At the GGA-PBEsol level, Be2Zn3SSe4 (space group I-4m2) shows a volume of the unit cell of 390.3 Å³ and a number of formula units Z of 2.